Simulation summary

Task: estimate the rev-vdW-DF2 result for PtPdTeSe₃ [Pc, monoclinic].
Answer: unit cell volume 272.3 Å³, number of atoms in the cell 12 and volume per atom 22.69 Å³